First-principles data

Hafnium on the yttrium site in SrYF5 (space group C2/c) (defect formation energy minimized over growth conditions) was studied in r2SCAN with HSE06 band edges, where its defect formation energy of the +1 charge state for EF at the valence band edge equals -7.05 eV and its defect formation energy of the -1 charge state for EF at the valence band edge equals 9.89 eV. Within hybrid DFT (HSE06), Bi2OF4 (space group C2/c) is found to have a theoretical bandgap energy of 5.7 eV. Within DFT (r2SCAN), Pd4Se (space group Fdd2) is found to have a heat of formation of -0.1 eV atom⁻¹. CaRhPtGa2 (space group I-4m2) was studied in DFT (r2SCAN), where its bare conduction-electron plasma energy Ep equals 4.70 eV, its smallest principal Drude plasma energy ħω_p equals 4.26 eV, its lowest plasmon energy equals 13.66 eV, its Q_LSP (−ε′/ε″) at 633 nm equals 0.17, its opaque-surface solar absorptance α_sol equals 40 % and its daylight transmission at 10 nm thickness equals 26 %. Within DFT (r2SCAN), ScPdAgIn (space group F-43m) is found to have a shear elastic modulus of 34.3 GPa, an elastic modulus of 93.4 GPa, a transverse contraction ratio of 0.36, a crystal density of 8.51 g/cm³, a bulk modulus (K) of 113 GPa and a universal anisotropic index of 3.1. Within r2SCAN+U, Ba2Cu2SbO6 (space group C2/m) is found to have a g(EF) of 0.33 per eV per atom. Bi substituting for Mg (site 2 of 2) in Mg2ZnS3 (space group Cc) (1 in 12) was studied in hybrid DFT (HSE06), where its theoretical widest gap in the density of states around EF equals 1.245 eV, its theoretical occupied-unoccupied gap equals 1.245 eV, its total spin moment ms of the cell equals 1 Bohr magnetons and its highest spin magnetic moment among all atomic sites equals 0.308 Bohr magnetons. Within r2SCAN+rVV10, Ba2LaAlSe5 (space group Cmc21) is found to have an effective mass of electrons of 0.50 m_0. Within DFT (r2SCAN), LuMnPO (space group Pmc21) is found to have a mean Mn spin magnetic moment including the spin polarization it induces of 5 Bohr magnetons. FrRbAg2Po2 (space group P-3m1) was studied in r2SCAN+rVV10, where its principal component of the electric field gradient at the francium site equals -14.4 ×10²¹ V/m², its (Vxx − Vyy)/Vzz at the Fr site equals 0.00, its principal component of the electric field gradient at the rubidium site equals -1.02 ×10²¹ V/m², its (Vxx − Vyy)/Vzz at the Rb site equals 0.00, its magnitude of CQ(Rb) equals 3.29 MHz and its highest pure quadrupole resonance frequency of rubidium equals 1.64 MHz. MgTa2Ir3Sb3 (space group Cc) was studied in DFT (r2SCAN), where its principal component of the electric field gradient at the magnesium site equals -0.38 ×10²¹ V/m², its (Vxx − Vyy)/Vzz at the Mg site equals 0.56, its magnitude of CQ(Mg) equals 1.82 MHz and its highest pure quadrupole resonance frequency of magnesium equals 0.517 MHz. Within DFT (PBEsol), Au3VSe4 (space group P-43m) (under biaxial strain of +1.5% in the (110) plane) is found to have a frequency of the lowest Γ-point optical mode (negative values denote imaginary frequencies) of 32.24 cm-1. the monoclinic La2Si2O7(011)/cubic PbTiO3(110) interface was studied in r2SCAN+rVV10 with HSE06 band edges, where its VBO (La2Si2O7 relative to PbTiO3) equals -0.99 eV and its CBO (La2Si2O7 relative to PbTiO3) equals 3.25 eV. Within hybrid DFT (HSE06), Rb2KV2F7 (space group I4/mmm) is found to have a size of the largest magnetic moment inside any vanadium atomic sphere of 2.27 Bohr magnetons. Within DFT (r2SCAN), Ba2Zn4GaSi3 (space group P-4m2) is found to have an interband contribution to ε2 at 3 eV of 20 and an interband contribution to ε2 at 5 eV of 7.2. Within DFT (r2SCAN), the (110) face of La2Pt3Ge (space group Pmm2) is found to have a surface formation energy of 1.0 J m⁻². Within r2SCAN+rVV10 with HSE06 band edges, Fm-3m BaSe(100) on P-3m1 BaMg2Sb2(10-11) is found to have a VBO (BaSe relative to BaMg2Sb2) of -1.64 eV and a CBO (BaSe relative to BaMg2Sb2) of -0.142 eV. Interstitial Al in Ba3AlF9 (space group Pnma) was studied in hybrid DFT (HSE06), where its (+3/+1) transition level above the valence band equals 6.30 eV, its (+3/+1) transition level below the conduction band equals 2.65 eV, its (+1/0) donor level above the valence band equals 6.37 eV, its (+1/0) donor level below the conduction band equals 2.58 eV, its (0/-1) acceptor level above the valence band equals 7.19 eV and its (0/-1) acceptor level below the conduction band equals 1.76 eV. Within DD-RSH-CAM, a nitrogen vacancy in Y(CN2)F (space group P21/m) (2e Wyckoff site, (x, y, z) = (0.56, 0.25, 0.78)) (remark: further charges may be stable) is found to have a (+1/0) donor level above the valence band of 4.76 eV, a (+1/0) donor level below the conduction band of 0.98 eV, a (0/-1) acceptor level above the valence band of 5.08 eV and a (0/-1) acceptor level below the conduction band of 0.66 eV. MgHgCd6S4Se4 (space group Pm) was studied in hybrid DFT (HSE06), where its theoretical bandgap energy equals 1.6 eV. Within DFT (r2SCAN), Cu4PtO5 (space group P2/m) is found to have a magnitude of the Cu spin magnetic moment with spin-orbit coupling of 0.56 Bohr magnetons. KCO2N5 (space group P21/c) was studied in DFT (r2SCAN), where its elastic modulus c46 equals -2.7 GPa. AgMnF4 (space group I41md) was studied in r2SCAN + SOC, where its magnetocrystalline anisotropy coefficient equals -0.69 MJ/m³, its magnetocrystalline energy equals -0.37 meV per magnetic atom and its spin-only saturation magnetization μ₀M_s equals 0.54 T. Within DFT (r2SCAN), YNi5Al7 (space group Imm2) is found to have a principal component of the electric field gradient at the yttrium site of 1.84 ×10²¹ V/m² and a (Vxx − Vyy)/Vzz at the Y site of 0.80.